{"compound": "WNbCSn", "space_group": "P-6m2", "method": "rev-vdW-DF2", "density of states within about 0.2 eV of the Fermi level [states/eV per atom]": 0.670}
{"compound": "Mo4Ta2C3", "space_group": "C2/m", "system": "-2.4% biaxial strain in the (001) plane, other dimensions held", "method": "r²SCAN", "density of states within about 0.2 eV of the Fermi level [states/eV per atom]": 0.389, "energy relative to the unstrained cell [meV/atom]": 31.96, "mean in-plane stress, positive in tension [GPa]": -17.52}
{"compound": "Ni2PtCo3", "system": "(001)-cut slab, about 10 Å thick, with Fe for the outermost Co", "method": "r²SCAN", "density of states within about 0.2 eV of the Fermi level [states/eV per atom]": 0.850, "largest spin moment on one atom [μB]": 3.208}
{"compound": "Y4AgZn", "space_group": "P4/mmm", "method": "HSE", "density of states within about 0.2 eV of the Fermi level [states/eV per atom]": 0.727}
{"compound": "GaMnNb", "space_group": "I4mm", "method": "AM05+SOC", "density of states within about 0.2 eV of the Fermi level [states/eV per atom]": 1.156, "largest spin moment on one atom [μB]": 0.072, "largest orbital moment on one atom, in size [μB]": 0.003}
{"compound": "VWZr2C4", "space_group": "R3m", "system": "(11-20) slab, 4.7 Å film", "method": "GGA-PBEsol", "density of states within about 0.2 eV of the Fermi level [states/eV per atom]": 0.543}
{"compound": "L21 AlNi2Ta", "method": "GGA-PBEsol", "density of states within about 0.2 eV of the Fermi level [states/eV per atom]": 0.584, "mean Fermi velocity [10⁵ m/s]": 3.508, "Drude plasma energy (mean over directions) [eV]": 4.096, "resistivity times mean free path, ρλ (mean over directions) [10⁻¹⁶ Ω m²]": 11.99}
{"compound": "MnFeO3", "space_group": "P21/m", "method": "AM05", "density of states within about 0.2 eV of the Fermi level [states/eV per atom]": 0.402, "spin polarisation near the Fermi level [%]": -97.35, "largest spin moment on one atom [μB]": 3.656}